Simulation summary

DFT-PBE predicts that CaCdCo<sub>4</sub>O<sub>8</sub> (space group F-43m) has a volume of the unit cell (56 atoms) of 608.6 Å³.
SOGGA11 predicts that Y2Ta2GeSi (space group P4mm) has a cell volume V of 130.4 Å³, a number of formula units Z of 1 and a volume per atom of 21.73 Å³.
GFN1-xTB (tight binding) gives zirconium trisulphide (space group Cmcm) (remark: doubtful: it relaxed to a cell whose proportions differ from the given one's by over 8%) a cell volume V (16 atoms) of 305.6 Å³ and a volume per atom of 19.10 Å³.
DFT-r2SCAN predicts that Hg<sub>3</sub>V<sub>2</sub>O<sub>8</sub> (space group R-3m) has a unit cell volume (hexagonal axes) of 554.6 Å³ and a number of atoms in the cell of 39.